DFT results

compound; symmetry; system; theory; remark; result
hP12-tungsten diboride (WB2); -; -; r²SCAN; -; "entropy of lattice vibrations at 50 K 1.8 J/(mol K); entropy of lattice vibrations at 100 K 9.6 J/(mol K); entropy of lattice vibrations at 200 K 27.0 J/(mol K); entropy of lattice vibrations at 298 K 43.5 J/(mol K); entropy of lattice vibrations at 600 K 84.0 J/(mol K); entropy of lattice vibrations at 1000 K 119.1 J/(mol K)"
Co3Al2; R-3m; -; PBEsol+DMFT; -; electronic specific-heat coefficient γ 39.410 mJ/(mol K²)
Ti4Fe2IrRh; P4/nmm; 2 + 2 superlattice; PBEsol+DMFT; -; electronic specific-heat coefficient γ 38.776 mJ/(mol K²)
La7Ni3; P63mc; -; r²SCAN; -; "entropy of lattice vibrations at 50 K 116 J/(mol K); entropy of lattice vibrations at 100 K 253 J/(mol K); entropy of lattice vibrations at 200 K 415 J/(mol K); entropy of lattice vibrations at 298 K 512 J/(mol K); entropy of lattice vibrations at 600 K 685 J/(mol K); entropy of lattice vibrations at 1000 K 812 J/(mol K)"
HfRhAl; Pnma; -; r²SCAN; -; "convex hull distance ΔE_hull 50 meV per atom; atomization energy per atom 5.99 eV per atom; DOS at E_F 0.37 per eV per atom; unrenormalised electronic heat capacity coefficient 2.58 mJ/(mol K²); density 10.15 g/cc; ΔH_f (incl. SOC) -0.864 eV per atom"
Y2NbFeSi2; P-4m2; -; r²SCAN; -; "convex hull distance ΔE_hull 76 meV per atom; atomization energy per atom 5.38 eV per atom; DOS at E_F 0.60 per eV per atom; unrenormalised electronic heat capacity coefficient 8.52 mJ/(mol K²); density 5.38 g/cc"
Mg2Pd2H; Cmce; -; r²SCAN, harmonic; -; "first phonon band gap edge ratio from r2SCAN (upper/lower, 1 when there is no gap) 1.1; zero-point energy (ZPE) calculated with r2SCAN 58.2 meV per atom; phonon entropy at 298 K calculated with r2SCAN 137.5 J/(mol K)"
MoGe2 (molybdenum digermanide); Pnma; -; PBEsol+DMFT; -; electronic specific-heat coefficient γ 1.068 mJ/(mol K²)
stannite Cu2CdSiTe4; I-42m; -; r²SCAN+rVV10; -; "entropy of lattice vibrations at 50 K 56.0 J/(mol K); entropy of lattice vibrations at 100 K 135.2 J/(mol K); entropy of lattice vibrations at 200 K 248.0 J/(mol K); entropy of lattice vibrations at 298 K 322.4 J/(mol K); entropy of lattice vibrations at 600 K 457.6 J/(mol K); entropy of lattice vibrations at 1000 K 559.2 J/(mol K)"
CaCoRuGe2; I-4m2; -; PBEsol+DMFT; -; electronic specific-heat coefficient γ 8.320 mJ/(mol K²)
Ba3EuNb2O9; P-3m1; -; r²SCAN; -; "convex hull distance ΔE_hull 0.0 meV per atom; atomization energy per atom 6.31 eV per atom; DOS at E_F 0.28 per eV per atom; unrenormalised electronic heat capacity coefficient 9.8 mJ/(mol K²); density 6.47 g/cc"
NiIn with Au on 1 of 12 Ni sites; -; -; r²SCAN; -; "volumetric change from elements to compound -6.52 %; Δ_fH -0.2189 eV/atom; energy relative to competing phases 0.0060 eV/atom"
amorphous Zr0.86Hf0.14Ox; -; -; r²SCAN+rVV10; a learned potential made the glass; "vibrational entropy at 300 K 2.26 k_B per atom; zero-point energy 68.2 meV per atom"
Ba2PtCu; P21/m; -; r²SCAN; -; "convex hull distance ΔE_hull 68 meV per atom; atomization energy per atom 3.89 eV per atom; DOS at E_F 0.58 per eV per atom; unrenormalised electronic heat capacity coefficient 5.52 mJ/(mol K²); density 7.19 g/cc; ΔH_f (incl. SOC) -0.448 eV per atom"
Ba2CrTaO6; Fm-3m; -; r²SCAN+U; -; "isochoric molar heat capacity at 50 K 32 J/(mol K); isochoric molar heat capacity at 100 K 87 J/(mol K); isochoric molar heat capacity at 200 K 163 J/(mol K); isochoric molar heat capacity at 298 K 200 J/(mol K); isochoric molar heat capacity at 600 K 234 J/(mol K); isochoric molar heat capacity at 1000 K 244 J/(mol K)"
Ag2VF8; C2/m; -; r²SCAN+rVV10; -; "convex hull distance ΔE_hull 41 meV per atom; atomization energy per atom 3.87 eV per atom; DOS at E_F 0.12 per eV per atom; unrenormalised electronic heat capacity coefficient 3.0 mJ/(mol K²); density 4.77 g/cc"
TiVN(11-20) surface; P3m1; 4.3 Å thick; PBEsol+DMFT; -; electronic specific-heat coefficient γ 7.086 mJ/(mol K²)
SrMgSn6; Amm2; -; r²SCAN; -; "convex hull distance ΔE_hull 139 meV per atom; atomization energy per atom 3.02 eV per atom; DOS at E_F 0.42 per eV per atom; unrenormalised electronic heat capacity coefficient 8.00 mJ/(mol K²); density 5.91 g/cc; ΔH_f (incl. SOC) -0.136 eV per atom"
amorphous Ni0.48Zr0.27P0.25; -; -; r²SCAN; a learned potential made the glass; "electronic density of states at the Fermi energy 0.54 per eV per atom; γ_bare 1.6 ×10⁻⁴ k_B/K per atom"
Sr2SeS; R-3m; -; r²SCAN+rVV10, harmonic; -; "first phonon band gap edge ratio from r2SCAN (upper/lower, 1 when there is no gap) 1; zero-point energy (ZPE) calculated with r2SCAN 26.2 meV per atom; phonon entropy at 298 K calculated with r2SCAN 147.2 J/(mol K)"
MnFeP4O12; C2/c; -; r²SCAN+U; -; "entropy of lattice vibrations at 50 K 23 J/(mol K); entropy of lattice vibrations at 100 K 77 J/(mol K); entropy of lattice vibrations at 200 K 194 J/(mol K); entropy of lattice vibrations at 298 K 297 J/(mol K); entropy of lattice vibrations at 600 K 533 J/(mol K); entropy of lattice vibrations at 1000 K 738 J/(mol K)"
HfPtAl; P-62c; -; r²SCAN; -; "convex hull distance ΔE_hull 0.0 meV per atom; atomization energy per atom 6.33 eV per atom; DOS at E_F 0.56 per eV per atom; unrenormalised electronic heat capacity coefficient 3.96 mJ/(mol K²); density 12.77 g/cc; ΔH_f (incl. SOC) -1.126 eV per atom"
Ba2NdSbO6; R-3; -; r²SCAN; -; "isochoric molar heat capacity at 50 K 56 J/(mol K); isochoric molar heat capacity at 100 K 114 J/(mol K); isochoric molar heat capacity at 200 K 176 J/(mol K); isochoric molar heat capacity at 298 K 206 J/(mol K); isochoric molar heat capacity at 600 K 236 J/(mol K); isochoric molar heat capacity at 1000 K 244 J/(mol K)"
Pt5Te4; P2_1/c; -; r²SCAN; -; "convex hull distance ΔE_hull 4 meV per atom; atomization energy per atom 4.50 eV per atom; DOS at E_F 0.33 per eV per atom; unrenormalised electronic heat capacity coefficient 6.93 mJ/(mol K²); density 12.55 g/cc; ΔH_f (incl. SOC) -0.298 eV per atom"